Within r2SCAN, InAuMg<sub>5</sub> [P4/mmm] is found to have a colour CIELAB (L*) of 87, a colour CIELAB (a*) of 4, a colour CIELAB (b*) of -4 and a colour CIELAB (C*) of 5.
Within r2SCAN, RuBaAs<sub>2</sub> [R-3m] is found to have a formation energy of -0.65 eV/atom.
The (Al<sub>Hf</sub> + La<sub>Hf</sub>) complex in ferroelectric orthorhombic hafnium(IV) oxide was studied in HSE06, where its binding energy (positive if they attract) (Fermi level at mid-gap) equals 0.20 eV and its binding energy (positive if they attract) (Fermi level at the conduction band's bottom) equals 0.20 eV.
MnHf<sub>6</sub>Sb<sub>2</sub> [P-62m] was studied in r2SCAN, where its volume equals 20.9 Å³/atom.
Within HSE06, Sc<sub>2</sub>C<sub>3</sub>N<sub>6</sub> [C2/m] is found to have a reflectance at 589 nm of 16.32 %, a refractive index at 589 nm of 2.355, an extinction coefficient at 589 nm of 0.000, a refractive index at 193 nm of 2.222 and an extinction coefficient at 193 nm of 1.558.
Within r2SCAN, Ga<sub>16</sub>Pd<sub>3</sub>Sc<sub>4</sub> [P4/mmm] is found to have a unscreened plasma energy of free electrons of 3.55 eV, a least unscreened plasma energy over polarisations of 2.63 eV, a lowest plasmon of 14.56 eV, a plasmonic quality −ε1/ε2 at 633 nm of 0.02, a sunlight absorbed by an opaque piece of 38 % and a daylight through a 10 nm film of 15 %.
NaRuF6 (sodium ruthenium fluoride) [R-3, no. 148] was studied in r2SCAN, where its energy above hull equals 0.0 meV/atom, its cohesive energy equals 3.91 eV/atom and its density equals 3.39 g/cm³.
Within r2SCAN, Ni2HfGa [Fm-3m] (remark: metallic, and in good metals electrons carry most of the heat) is found to have an electronic thermal conductivity by Wiedemann Franz at 300 K of 12 W/(m K), a bulk over shear modulus of 4.55, a longitudinal sound speed of 4.53 km/s, a transverse sound speed of 1.87 km/s, a mean sound speed of 2.11 km/s, a Debye temperature of 263 K and a minimum lattice thermal conductivity of 0.80 W/(m K).